Simulation summary

We ran HSE06 on a nearest-neighbor Hᵢ–V_Si pair in zinc-blende SiGe (ordered arrangement of the alloy atoms) and found that its binding energy of the complex (isolated defects minus complex) for Fermi energy at the valence band edge is 1.48 eV, its binding energy of the complex (isolated defects minus complex) for Fermi energy at mid-gap is 1.89 eV, its binding energy of the complex (isolated defects minus complex) for Fermi energy at the conduction band edge is 1.32 eV and its binding energy of the complex (isolated defects minus complex) for neutral pair from neutral constituents is 2.32 eV. We ran r2SCAN on a nearest-neighbor W_Hf–Si_Hf pair in HZO (HfZrO₄) (Pc, #7) (ordered arrangement of the alloy atoms) (remark: some electrons of Si_Hf–W_Hf(-3) may be the host's own; some electrons of Si_Hf(-2) may be the host's own) and found that its binding energy of the complex (isolated defects minus complex) for Si_Hf²⁻ + W_Hf¹⁻ → (Si_Hf-W_Hf)³⁻ is 0.46 eV. When a nearest-neighbor Si_Y–Ca_Y pair in bixbyite yttrium oxide is calculated with HSE06, the binding energy of the complex (isolated defects minus complex) for Ca_Y¹⁻ + Si_Y²⁺ → (Ca_Y-Si_Y)¹⁺ is 0.83 eV, the binding energy of the complex (isolated defects minus complex) for Ca_Y¹⁻ + Si_Y¹⁺ → (Ca_Y-Si_Y)⁰ is 0.46 eV and the binding energy of the complex (isolated defects minus complex) for Ca_Y¹⁻ + Si_Y¹⁻ → (Ca_Y-Si_Y)²⁻ is -0.18 eV. We ran r2SCAN on a nearest-neighbor N_O–C_O pair in monoclinic gallium oxide (remark: the host may rearrange around C_O(+2)) and found that its binding energy of the complex (isolated defects minus complex) for C_O²⁺ + N_O¹⁻ → (C_O-N_O)¹⁺ is 2.77 eV. We ran HSE06 on a nearest-neighbor P_C–N_C pair in 4H-silicon carbide and found that its binding energy of the complex (isolated defects minus complex) for Fermi energy at the valence band edge is -0.44 eV, its binding energy of the complex (isolated defects minus complex) for Fermi energy at mid-gap is -0.44 eV, its binding energy of the complex (isolated defects minus complex) for Fermi energy at the conduction band edge is 0.50 eV and its binding energy of the complex (isolated defects minus complex) for neutral pair from neutral constituents is 0.50 eV. We ran HSE06 on Au on Si's site next to interstitial Mn in diamond cubic Si (Fd-3m) and found that its binding energy of the complex (isolated defects minus complex) for Fermi energy at the valence band edge is 0.83 eV, its binding energy of the complex (isolated defects minus complex) for Fermi energy at mid-gap is 1.54 eV, its binding energy of the complex (isolated defects minus complex) for Fermi energy at the conduction band edge is 1.79 eV and its binding energy of the complex (isolated defects minus complex) for neutral pair from neutral constituents is 1.92 eV. When a nearest-neighbor Ge_Ga–Al_Ga pair in wurtzite gallium nitride is calculated with HSE06, the binding energy of the complex (isolated defects minus complex) for Fermi energy at the valence band edge is -0.01 eV, the binding energy of the complex (isolated defects minus complex) for Fermi energy at mid-gap is -0.01 eV, the binding energy of the complex (isolated defects minus complex) for Fermi energy at the conduction band edge is -0.01 eV and the binding energy of the complex (isolated defects minus complex) for neutral pair from neutral constituents is -0.01 eV. When a nearest-neighbor F_O–Al_Ti pair in anatase titanium dioxide (I4₁/amd, #141) is calculated with r2SCAN, the binding energy of the complex (isolated defects minus complex) for Al_Ti⁰ + F_O¹⁺ → (Al_Ti-F_O)¹⁺ is 0.11 eV and the binding energy of the complex (isolated defects minus complex) for Al_Ti¹⁻ + F_O¹⁺ → (Al_Ti-F_O)⁰ is 0.23 eV. We ran HSE06 on a nearest-neighbor Zr_Al–C_N pair in w-aluminum nitride and found that its binding energy of the complex (isolated defects minus complex) for Fermi energy at mid-gap is 0.96 eV, its binding energy of the complex (isolated defects minus complex) for Fermi energy at the conduction band edge is -0.30 eV and its binding energy of the complex (isolated defects minus complex) for neutral pair from neutral constituents is 3.86 eV. When a nearest-neighbor V_Ga–Al_Ga pair in IGZO (InGaZnO₄) (P2/m, #10) (ordered arrangement of the alloy atoms) is calculated with r2SCAN (remark: Al_Ga–v_Ga can rearrange into a lower defect; v_Ga can rearrange into a lower defect), the binding energy of the complex (isolated defects minus complex) for Al_Ga⁰ + V_Ga³⁻ → (Al_Ga-V_Ga)³⁻ is 0.04 eV. When Be on Ga's site next to a vacancy of In in CuAu-I ordered InGaAs2 (P-4m2) (an ordered alloy) is calculated with r2SCAN (remark: Be_Ga–v_In can rearrange into a lower defect; v_In can rearrange into a lower defect), the binding energy of the complex (isolated defects minus complex) for Be_Ga¹⁻ + V_In¹⁻ → (Be_Ga-V_In)²⁻ is -0.23 eV. We ran HSE06 on a nearest-neighbor F_O–B_Mg pair in rock-salt magnesium oxide (remark: B_Mg–F_O can rearrange into a lower defect; some electrons of B_Mg(-2) may be the host's own) and found that its binding energy of the complex (isolated defects minus complex) for B_Mg²⁻ + F_O¹⁺ → (B_Mg-F_O)¹⁻ is 1.87 eV. We ran HSE06 on a nearest-neighbor Oᵢ–Oᵢ pair in β-silicon nitride (P6₃/m, #176) (remark: O_i–O_i can rearrange into a lower defect; the host may rearrange around O_i(-2)) and found that its binding energy of the complex (isolated defects minus complex) for Oᵢ²⁻ + Oᵢ⁰ → (Oᵢ-Oᵢ)²⁻ is 1.75 eV. We ran HSE06 on a nearest-neighbor Sc_Hf–S_O pair in m-hafnium oxide (remark: a level of S_O–Sc_Hf may be missing) and found that its binding energy of the complex (isolated defects minus complex) for S_O⁴⁺ + Sc_Hf¹⁻ → (S_O-Sc_Hf)³⁺ is 1.46 eV, its binding energy of the complex (isolated defects minus complex) for S_O²⁺ + Sc_Hf¹⁻ → (S_O-Sc_Hf)¹⁺ is 0.99 eV and its binding energy of the complex (isolated defects minus complex) for S_O⁰ + Sc_Hf¹⁻ → (S_O-Sc_Hf)¹⁻ is 0.33 eV. We ran HSE06 on a nearest-neighbor Hᵢ–Zn_Ga pair in zinc-blende gallium antimonide (F4̄3m, #216) (remark: the host may rearrange around H_i(-1)) and found that its binding energy of the complex (isolated defects minus complex) for Fermi energy at the conduction band edge is 0.00 eV. When a nearest-neighbor O_F–Na_Ca pair in fluorite calcium fluoride is calculated with HSE06 (remark: the host may rearrange around O_F(+2)), the binding energy of the complex (isolated defects minus complex) for Na_Ca⁰ + O_F²⁺ → (Na_Ca-O_F)²⁺ is 1.41 eV. When C on N's site next to C on N's site in BN (F-43m) is calculated with PBE0, the binding energy of the complex (isolated defects minus complex) for C_N⁰ + C_N¹⁺ → (C_N-C_N)¹⁺ is 1.07 eV, the binding energy of the complex (isolated defects minus complex) for C_N⁰ + C_N⁰ → (C_N-C_N)⁰ is 1.30 eV, the binding energy of the complex (isolated defects minus complex) for C_N¹⁻ + C_N⁰ → (C_N-C_N)¹⁻ is 0.63 eV and the binding energy of the complex (isolated defects minus complex) for C_N¹⁻ + C_N¹⁻ → (C_N-C_N)²⁻ is -0.83 eV. When B on Si's site next to N on O's site in HfSiO4 (I41/amd) is calculated with r2SCAN (remark: B_Si–N_O(+1) has rearranged away from the named sites), the binding energy of the complex (isolated defects minus complex) for B_Si⁰ + N_O¹⁺ → (B_Si-N_O)¹⁺ is 2.52 eV. When a nearest-neighbor V_In–Zr_In pair in bixbyite indium oxide is calculated with HSE06 (remark: the host may rearrange around Zr_In–v_In(+1)), the binding energy of the complex (isolated defects minus complex) for Zr_In¹⁺ + V_In⁰ → (Zr_In-V_In)¹⁺ is 0.53 eV. We ran HSE06 on a nearest-neighbor Fᵢ–B_Si pair in α-quartz silica (P3₂21, #154) (remark: B_Si–F_i(-2) is lower with its parts further apart; B_Si–F_i can rearrange into a lower defect; F_i can rearrange into a lower defect) and found that its binding energy of the complex (isolated defects minus complex) for B_Si¹⁻ + Fᵢ¹⁻ → (B_Si-Fᵢ)²⁻ is -1.48 eV. We ran r2SCAN on a nearest-neighbor Hᵢ–Ag_Zn pair in zinc-blende ZnS and found that its binding energy of the complex (isolated defects minus complex) for Ag_Zn⁰ + Hᵢ¹⁺ → (Ag_Zn-Hᵢ)¹⁺ is 0.67 eV, its binding energy of the complex (isolated defects minus complex) for Ag_Zn¹⁻ + Hᵢ¹⁺ → (Ag_Zn-Hᵢ)⁰ is 1.11 eV and its binding energy of the complex (isolated defects minus complex) for Ag_Zn¹⁻ + Hᵢ¹⁻ → (Ag_Zn-Hᵢ)²⁻ is -0.46 eV. When Li on Be's site next to a vacancy of O in wurtzite BeO (P63mc) is calculated with r2SCAN (remark: some electrons of Li_Be–v_O(-4) may be the host's own; Li_Be–v_O(-4) has rearranged away from the named sites; Li_Be–v_O(-4) may not be converged; v_O(-3) has rearranged away from the named sites), the binding energy of the complex (isolated defects minus complex) for Li_Be¹⁻ + V_O³⁻ → (Li_Be-V_O)⁴⁻ is -1.30 eV. We ran HSE06 on a nearest-neighbor V_O–Li_Zn pair in zincite (zinc oxide) (remark: a level of Li_Zn(0) may be missing; Li_Zn probably holds its hole too weakly here) and found that its binding energy of the complex (isolated defects minus complex) for Fermi energy at the valence band edge is 1.26 eV and its binding energy of the complex (isolated defects minus complex) for neutral pair from neutral constituents is 2.06 eV. We ran HSE06 on a nearest-neighbor V_W–Nb_W pair in 2H-tungsten disulfide (P6₃/mmc, #194) and found that its binding energy of the complex (isolated defects minus complex) for Fermi energy at the valence band edge is 0.23 eV, its binding energy of the complex (isolated defects minus complex) for Fermi energy at mid-gap is -0.21 eV and its binding energy of the complex (isolated defects minus complex) for neutral pair from neutral constituents is 0.23 eV.